Simulation summary

Compound; Symmetry; Functional; Result
GeTeS; P2₁/c; r²SCAN+D4; "volume of the unit cell 363.8 Å³; number of formula units Z 4; volume per atom 30.32 Å³"
TiTaMnNi; F-43m; r2SCAN; volume of the unit cell (16 atoms) 218.9 Å³
NiCu; Pm-3m; HSE06; "volume of the unit cell 23.01 Å³; number of atoms in the cell 2; volume per atom 11.50 Å³"
CsRbY2Se4; P-6m2; PET-OMAD-S (machine-learned potential); "volume of the unit cell 242.4 Å³; number of atoms in the cell 8"
ordered KBr₀.₂I₀.₈; I4/mmm; r2SCAN; "volume of the unit cell 860.5 Å³; number of atoms in the cell 20; volume per atom 43.03 Å³"
TaPd₂P₂; P-3m1; PET-OMat-S (machine-learned potential); volume of the unit cell (5 atoms) 79.41 Å³
GaAlO₃; R3m; MACE-MPA-0 (machine-learned potential); "volume of the unit cell (hexagonal axes) 147.2 Å³; number of formula units Z 3"
Ba2FeIr3O12; R-3m; r2SCAN; "volume of the unit cell (hexagonal axes) 722.5 Å³; number of formula units Z 3"
chalcopyrite copper gallium telluride; -; r²SCAN+rVV10; "volume of the unit cell 430.6 Å³; number of atoms in the cell 16; volume per atom 26.91 Å³"
Li₂Pd₃SN₈; R-3m; PBE; "volume of the unit cell (hexagonal axes, 42 atoms) 456.0 Å³; volume per atom 10.86 Å³"
Sr3Ir; P6322; r2SCAN; volume of the unit cell (Z = 2) 325.0 Å³
cubic tantalum carbide; -; PBEsol; volume of the unit cell (8 atoms) 87.48 Å³
NaBa₂La(CN₂)₄; P422; r2SCAN; "volume of the unit cell (16 atoms) 236.2 Å³; volume per atom 14.76 Å³"
VNbCN; R3m; r2SCAN; "volume of the unit cell (hexagonal axes) 120.0 Å³; number of formula units Z 3"
In2Ga2AsP3; C2; HSE06; "volume of the unit cell (16 atoms) 375.8 Å³; volume per atom 23.49 Å³"
FeNbF₆; Fm-3m; PBEsol; volume of the unit cell (Z = 4) 509.8 Å³